B2 PdCu was studied in rMS-RPBEl, where its cell volume V equals 26.40 Å³, its number of atoms in the cell equals 2 and its volume per atom equals 13.20 Å³.

TiPt3 in #194 was studied in PBE, where its volume of the unit cell (Z = 2) equals 123.0 Å³.

Within HSE06, MgCd5Se2Te4 in #156 is found to have a unit cell volume of 394.5 Å³, a number of formula units Z of 1 and a volume per atom of 32.88 Å³.

Ta3VNi8Ga4 in #221 was studied in r2SCAN, where its conventional cell volume equals 203.2 Å³ and its number of formula units Z equals 1.

Within r2SCAN, CaRu2As2 in #139 is found to have a cell volume V (10 atoms) of 181.0 Å³.

Within PET-OMat-S (machine-learned potential), CN in #58 is found to have a conventional cell volume (Z = 4) of 50.24 Å³.

Sc6PtSe2 in P-62m was studied in HSE06, where its volume of the unit cell (Z = 1) equals 182.0 Å³.

SrIr4PbGe2Si2 in #123 was studied in r2SCAN, where its unit cell volume equals 182.6 Å³ and its number of formula units Z equals 1.